Calculated properties

Calculations on NaPd3H2 [Cmmm] with r²SCAN yield a unit cell volume of 162.2 Å³, a number of formula units Z of 2 and a volume per atom of 13.52 Å³.
With PBEsol, we obtain for NbZr$_2$Sb [P4/mmm] a unit cell volume of 81.59 Å³ and a number of formula units Z of 1.